DFT results

According to HSE06 hybrid DFT, hexagonal AsBrHg3S4 (P6_3mc) has a volume of the conventional unit cell of 492.3 Å³ and a number of formula units Z of 2.
At the DFT (PBE) level, orthorhombic Al2As3In4P3 (Pmm2) shows a volume of the conventional unit cell of 311.2 Å³, a number of formula units Z of 1 and a volume per atom of 25.94 Å³.
At the r2SCAN+rVV10 level, orthorhombic germanium dichloride (Pnma) shows a volume of the conventional unit cell (Z = 4) of 342.7 Å³.
At the r2SCAN+SOC level, cubic AsRhSe (P2_13) shows a volume of the conventional unit cell (12 atoms) of 212.7 Å³.
At the r2SCAN meta-GGA level, monoclinic Al2Li2Mg2N6Sr3 (Cm) shows a volume of the conventional unit cell (Z = 2) of 397.8 Å³ and a volume per atom of 13.26 Å³.
According to SevenNet-0+D3(BJ) (machine-learned potential), CaF2 (Fm-3m) has a volume of the conventional unit cell of 164.1 Å³, a number of formula units Z of 4 and a volume per atom of 13.67 Å³.
According to DFT (PBEsol), trigonal Al2BaO8Sn2 (P-3) has a volume of the conventional unit cell (13 atoms) of 224.3 Å³.
According to r2SCANh, trigonal AcMg4N12NaZn12 (P312) has a volume of the conventional unit cell of 350.1 Å³ and a number of atoms in the cell of 30.
At the HSE06 hybrid DFT level, tetragonal CaNiP2Pd (I-4m2) shows a volume of the conventional unit cell of 153.7 Å³, a number of formula units Z of 2 and a volume per atom of 15.37 Å³.
According to rSCAN, tetragonal palladium silicide (P4/nmm) has a volume of the conventional unit cell (Z = 2) of 87.74 Å³.
According to DFT (PBE), hexagonal manganese antimonide has a volume of the conventional unit cell (4 atoms) of 81.20 Å³.
According to r2SCAN meta-GGA, Y5Sn3 (P63/mcm) has a volume of the conventional unit cell (16 atoms) of 458.2 Å³.
According to PET-OMat-S (machine-learned potential), monoclinic Cr3O8W (Pm) has a volume of the conventional unit cell (12 atoms) of 141.6 Å³.
According to vdW-DF3-opt2, monoclinic CdCl2O2Sn2 (C2/m) has a volume of the conventional unit cell of 295.5 Å³ and a number of formula units Z of 2.
According to PET-MAD-S 1.6 (machine-learned potential), monoclinic CsF2N2Re (C2/c) has a volume of the conventional unit cell of 466.6 Å³ and a number of formula units Z of 4.
At the r2SCAN+U level, LaBiMoO6 (Pcca) shows a volume of the conventional unit cell (Z = 4) of 524.9 Å³.
At the EAM (force field) level, tetragonal Co3Fe (P4/mmm) shows a volume of the conventional unit cell (4 atoms) of 45.00 Å³.
At the r2SCAN+SOC level, hexagonal InZr3 (P6_3/mmc) shows a volume of the conventional unit cell of 179.5 Å³ and a number of atoms in the cell of 8.
At the DFT (PBEsol) level, RhRu2Al3 (P4/mmm) shows a volume of the conventional unit cell (6 atoms) of 78.90 Å³.
According to SevenNet-0 (machine-learned potential), orthorhombic BiIn2O2 (Fmmm) has a volume of the conventional unit cell (Z = 4) of 384.1 Å³.
According to DFT (PBEsol), tetragonal InRu2Sn (P4/mmm) has a volume of the conventional unit cell (4 atoms) of 64.58 Å³.
At the r2SCAN+rVV10 level, SrPu3Br8 (R-3m) shows a volume of the conventional unit cell (hexagonal axes) of 1241 Å³, a number of formula units Z of 3 and a volume per atom of 34.47 Å³.
At the PET-OMat-S (machine-learned potential) level, tetragonal CGa2Nb6 (I4/mmm) shows a volume of the conventional unit cell of 299.0 Å³ and a number of atoms in the cell of 18.
According to r2SCAN meta-GGA, tetragonal BInN2 (P-4m2) has a volume of the conventional unit cell of 40.11 Å³, a number of formula units Z of 1 and a volume per atom of 10.03 Å³.
At the r2SCAN meta-GGA level, tetragonal In3Ni8Ti8 (P4/m) shows a volume of the conventional unit cell (19 atoms) of 287.9 Å³ and a volume per atom of 15.15 Å³.
At the r2SCAN+rVV10 level, triclinic Br7Na (P-1) shows a volume of the conventional unit cell of 506.7 Å³ and a number of formula units Z of 2.
According to r2SCAN meta-GGA, rhombohedral CrMo3Nb2 (R-3m) has a volume of the conventional unit cell (hexagonal axes) of 292.9 Å³ and a number of atoms in the cell of 18.
At the DFT-LDA level, tetragonal Al2Mn2PbSn (P4mm) shows a volume of the conventional unit cell (6 atoms) of 100.9 Å³.
According to r2SCAN meta-GGA, cerussite (lead carbonate) (Pnma) has a volume of the conventional unit cell of 269.8 Å³ and a number of formula units Z of 4.
At the r2SCAN+rVV10 level, monoclinic GaRbTe2 (C2/c) shows a volume of the conventional unit cell (Z = 4) of 598.7 Å³.
According to r2SCAN meta-GGA, orthorhombic Cr3Ge3Ti2Zr (Amm2) has a volume of the conventional unit cell of 284.0 Å³ and a number of formula units Z of 2.
At the r2SCAN meta-GGA level, Na3Cd2OsO6 (C2/m) shows a volume of the conventional unit cell of 297.1 Å³, a number of atoms in the cell of 24 and a volume per atom of 12.38 Å³.